PBEsol predicts that K3BrO (Pm-3m) has a unit cell volume of 138.6 Å³ and a number of atoms in the cell of 5.
PET-OMat-S (machine-learned potential) predicts that Au3 Bi1 Se4 (I-42m) has a conventional cell volume of 459.4 Å³ and a number of atoms in the cell of 16.
MACE-MPA-0 (machine-learned potential) predicts that Se3 Sn1 Sr1 (P6_3/mmc) has a unit cell volume (Z = 2) of 294.1 Å³.
PBEsol gives NbAgCo3Ni (R3m) a unit-cell volume (hexagonal axes) of 219.9 Å³ and a number of atoms in the cell of 18.
r²SCAN+D3(BJ)-ATM gives C7H4F2Se (P2_1/m) a volume of the unit cell (28 atoms) of 380.2 Å³.
r²SCAN+U+rVV10 gives Cu1 O3 Sc1 (Pnma) a cell volume V of 194.2 Å³, a number of formula units Z of 4 and a volume per atom of 9.710 Å³.
r²SCAN gives Co1 Cu1 Fe1 N4 Ni1 Sr2 (P1) a unit cell volume of 277.0 Å³ and a number of atoms in the cell of 20.
HSE06 gives As1 Br5 Cl1 Mg1 Rb1 (P1) a cell volume of 312.8 Å³ and a number of atoms in the cell of 9.
PET-OMAD-S (machine-learned potential) gives Cd3 Mg2 S5 (I-4m2) a unit-cell volume (20 atoms) of 476.3 Å³.
PBE predicts that As2 Ga2 In1 P1 (P3m1) has a cell volume (Z = 1) of 147.9 Å³.
r²SCAN+U+rVV10 gives Cr2 O11 Ru2 (R-3m) a unit cell volume (hexagonal axes, 45 atoms) of 592.2 Å³.
r²SCAN+D3(BJ)-ATM predicts that Lu2 Se1 Sn1 (R-3m) has a cell volume V (hexagonal axes, 12 atoms) of 302.6 Å³.
r²SCAN predicts that Ag1 Co1 (P4/nmm) (remark: doubtful: it relaxed to a cell whose proportions differ from the given one's by over 8%) has a unit cell volume (Z = 2) of 57.07 Å³ and a volume per atom of 14.27 Å³.
r²SCAN gives La4 Ni3 O10 (I4/mmm) a cell volume V (Z = 2) of 409.7 Å³.
HSE12 predicts that Ge4 Ta1 V1 (P-1) has a unit-cell volume of 90.48 Å³ and a number of formula units Z of 1.
SevenNet-l3i5 (machine-learned potential) predicts that Li4 S4 Zr1 (I-42m) has a conventional cell volume of 407.9 Å³ and a number of formula units Z of 2.
BLYP gives InSb2Se4Br (C2/m) (remark: it relaxed far from the starting structure) a volume of the unit cell (32 atoms) of 1665 Å³.
r²SCAN predicts that Ag1 In1 Mn1 Te3 (P1) has a unit cell volume of 199.1 Å³ and a number of formula units Z of 1.
r²SCANh gives Sm4Si2O7Te3 (I41/amd) a unit cell volume of 2237 Å³ and a number of formula units Z of 8.
PBEsol gives Al1 Ga4 N1 P4 (R3m) a cell volume (hexagonal axes) of 543.2 Å³ and a number of formula units Z of 3.
PBE gives B1 Mo1 Ru2 V3 (Fd-3m) a unit cell volume (112 atoms) of 1504 Å³ and a volume per atom of 13.43 Å³.
r²SCAN predicts that CrFe2Co (P4/mmm) has a unit-cell volume (Z = 1) of 46.88 Å³.
PBEsol predicts that Co1 Zn2 (C2/m) (remark: doubtful: it relaxed to a cell whose proportions differ from the given one's by over 8%) has a conventional cell volume (Z = 2) of 72.67 Å³.
r²SCAN predicts that MgPb4Se2S3 (Imm2) has a conventional cell volume of 523.5 Å³, a number of formula units Z of 2 and a volume per atom of 26.18 Å³.